1. KMgBiBr6 (space group P312): AM05 unit cell volume 311.1 Å³, number of atoms in the cell 9
2. monoclinic CsMoO$_{4}$H (space group #14): HSE06 cell volume (Z = 4) 547.1 Å³, volume per atom 19.54 Å³
3. monoclinic Au$_{5}$SbS$_{4}$ (space group #14): r2SCAN+rVV10 unit cell volume (Z = 4) 917.2 Å³
4. titanium dioxide(B): PBE unit cell volume 290.9 Å³, number of formula units Z 8
5. Sn2SbIn (space group Fm-3m): PBE conventional cell volume 449.5 Å³, number of formula units Z 4
6. rhombohedral AlGa$_{2}$LuO$_{6}$ (space group #146): SevenNet-l3i5 (machine-learned potential) volume of the conventional unit cell (hexagonal axes, 30 atoms) 318.4 Å³
7. rhombohedral SnSr$_{2}$B$_{6}$S$_{12}$ (space group #148): r2SCAN unit-cell volume (hexagonal axes) 1373 Å³, number of formula units Z 3
8. orthorhombic Co$_{2}$VB$_{4}$ (space group #71): r2SCAN+rVV10 cell volume (14 atoms) 107.0 Å³, volume per atom 7.640 Å³
9. orthorhombic Nb$_{2}$Ti$_{3}$N$_{5}$ (space group #71): PBEsol cell volume V 195.8 Å³, number of atoms in the cell 20, volume per atom 9.791 Å³
10. α-Sr2VO4 (space group I4/mmm): PET-OMat-S (machine-learned potential) unit-cell volume (14 atoms) 194.0 Å³, volume per atom 13.86 Å³
11. tetragonal CoTa$_{5}$ (space group #123): r2SCAN cell volume 100.2 Å³, number of atoms in the cell 6
12. rhombohedral PuLa$_{3}$Tl$_{4}$S$_{8}$ (space group #166): r2SCAN+rVV10 cell volume (hexagonal axes, Z = 3) 1362 Å³
13. tetragonal Sn$_{2}$Pt (space group #140): MACE-MPA-0 (machine-learned potential) volume of the unit cell 258.8 Å³, number of atoms in the cell 12, volume per atom 21.56 Å³
14. orthorhombic Cu$_{5}$Ni$_{7}$ (space group #25): MACE-MPA-0 (machine-learned potential) volume of the conventional unit cell 136.0 Å³, number of formula units Z 1, volume per atom 11.33 Å³
15. TlSbTe2 (space group R-3m): r2SCAN+rVV10 volume of the unit cell (hexagonal axes, 12 atoms) 401.3 Å³, volume per atom 33.44 Å³
16. orthorhombic CuLaBaTe$_{3}$ (space group #63): r2SCAN unit cell volume (24 atoms) 814.3 Å³
17. rhombohedral Hg$_{7}$S$_{2}$Se$_{5}$ (space group #160): PBE cell volume (hexagonal axes) 1248 Å³, number of formula units Z 3
18. rhombohedral lithium molybdate (space group #148): rev-vdW-DF2 volume of the conventional unit cell (hexagonal axes) 1719 Å³, number of atoms in the cell 126
19. triclinic Fe$_{2}$LiI$_{2}$Br$_{6}$ (space group #2): r2SCAN+U+rVV10 cell volume V (11 atoms) 374.3 Å³, volume per atom 34.03 Å³
20. monoclinic WInKO$_{4}$ (space group #12): r2SCAN+rVV10 volume of the unit cell (Z = 4) 533.7 Å³, volume per atom 19.06 Å³
21. rhombohedral iron(III) iodide (space group #167): r2SCAN+U unit-cell volume (hexagonal axes) 824.9 Å³, number of atoms in the cell 24
22. cubic barium titanate (space group #221): r2SCAN conventional cell volume (Z = 1) 64.40 Å³
23. tetragonal CdMg$_{2}$As$_{2}$ (space group #115): PET-OMat-S (machine-learned potential) unit cell volume (5 atoms) 110.6 Å³
24. tetragonal Ti$_{2}$Sr$_{2}$Sb$_{2}$OF$_{2}$ (space group #139): SevenNet-0 (machine-learned potential) cell volume V (18 atoms) 360.0 Å³
25. rhombohedral Ni$_{2}$LiTeO$_{6}$ (space group #146): r2SCAN unit cell volume (hexagonal axes) 301.2 Å³, number of formula units Z 3, volume per atom 10.04 Å³
26. PbHgBr2I2 (space group C2/m): rVV10 unit-cell volume 436.1 Å³, number of atoms in the cell 12, volume per atom 36.34 Å³
27. orthorhombic GaZn$_{3}$Cu (space group #63): r2SCAN unit cell volume (Z = 4) 285.6 Å³
28. Mg3VS4 (space group Pm-3m): HSE06+D3 volume of the conventional unit cell 131.0 Å³, number of formula units Z 1
29. tetragonal AgPt$_{2}$Ta (space group #139): AM05 conventional cell volume (Z = 2) 124.2 Å³, volume per atom 15.52 Å³
30. orthorhombic SnGe (space group #25): PBE unit cell volume 239.5 Å³, number of formula units Z 4
31. orthorhombic Ta$_{2}$Co$_{4}$Si$_{3}$Ge (space group #38): r2SCAN conventional cell volume 254.5 Å³, number of formula units Z 2, volume per atom 12.73 Å³
32. monoclinic TaSbO$_{5}$ (space group #6): PBEsol unit cell volume (7 atoms) 98.72 Å³